Simulation summary

Compound & Symmetry & Method & Remark & Formation energy [eV per atom] \\
\hline
CuPt3O8 & R-3m & r²SCAN+rVV10 & - & -0.53 \\
intermetallic Ba2Pd4Sn3 & Cmce, #64 & r²SCAN & - & -0.67 \\
actinium nickel oxide AcNiO3 & Pm-3m, #221 & r²SCAN & - & -2.48 \\
thallium scandium gallium bromide TlScGa2Br6 & R3, #146 & r²SCAN+rVV10 & - & -1.13 \\
TaNi2Al3 & P4/mmm & r²SCAN & - & -0.56 \\
Heusler Pd2HfIn & - & r²SCAN & - & -0.73 \\
magnesium zinc vanadium oxide Mg3ZnV8O16 & C2, #5 & r²SCAN+U & - & -2.61 \\
yttrium carbide Y3C2 & R-3m, #166 & DFT-LDA & doubtful: it includes the strain energy of another functional's geometry & -0.30 \\
nickel gallium germanide Ni2GaGe & P63/mmc, #194 & HSE & doubtful: it includes the strain energy of another functional's geometry & -0.30 \\
CoTc2O8 & P-3m1 & r²SCAN+U+rVV10 & - & -1.50 \\
ZnAl2SnO6 & P21 & r²SCAN+rVV10 & - & -2.53 \\
yttrium titanium silicide Y2TiSi2 & P4/mbm, #127 & r²SCAN & - & -0.76 \\
Cr(O2)F4 & P-1, #2 & r²SCAN+rVV10 & - & -1.91 \\
platinum tin telluride PtSnTe & P213, #198 & HSE & - & -0.63 \\
BiSb3S6 & P21/m, #11 & HSE06+D3 & - & -0.33 \\
intermetallic Y6Pt13Ga4 & Im-3m, #229 & r²SCAN & - & -1.17 \\